DFT results

formula & space group & theory & remark & average distance from the Hg site to its 2 nearest neighbors [Å] \\
\hline
Pb$_{2}$HgO$_{2}$I$_{2}$ & C2/m, no. 12 & r2SCAN+rVV10 & doubtful & 2.071 \\